Calculated properties

## Mo2 Ni1 Ru1 (P4/mmm)
rMS-RPBEl results
volume of the conventional unit cell (Z = 1): 54.83 Å³

## Be1 Cd6 Te7 (R3m)
MACE-MPA-0 (machine-learned potential) results
volume of the conventional unit cell (hexagonal axes): 1456 Å³
number of formula units Z: 3

## Br4 K6 O1 (R-3c)
PBE results
volume of the conventional unit cell (hexagonal axes, Z = 6): 2263 Å³

## Am2 Ba1 K2 O7 (I4/mmm)
r²SCAN results
volume of the conventional unit cell: 406.8 Å³
number of formula units Z: 2
volume per atom: 16.95 Å³

## Cu2 Pd1 Sc2 (I4/mmm)
r²SCAN results
volume of the conventional unit cell (Z = 2): 160.8 Å³

## LuTiO3 perovskite
r2SCAN+rVV10 results
volume of the conventional unit cell: 221.2 Å³
number of formula units Z: 4

## K1 Rb1 S1 Se2 V1 (C2/m)
r2SCAN+rVV10 results
volume of the conventional unit cell: 726.7 Å³
number of atoms in the cell: 24

## O6 Ta2 Zr1 (P2_1/c)
HSE06 results
volume of the conventional unit cell: 216.9 Å³
number of atoms in the cell: 18
volume per atom: 12.05 Å³

## B1 C1 Ga2 Ti6 (Fm-3m)
SCAN+rVV10 results
volume of the conventional unit cell (40 atoms): 583.9 Å³

## BaNd2ZnO5 (I4/mcm)
r²SCAN results
volume of the conventional unit cell (Z = 4): 529.9 Å³

## Ag8CoSn3Te4S8 (Fmm2)
r2SCANh results
volume of the conventional unit cell: 2522 Å³
number of atoms in the cell: 96

## I1 Li1 Mg1 Te1 (P3m1)
mBEEF results
volume of the conventional unit cell (Z = 1): 123.0 Å³
volume per atom: 30.75 Å³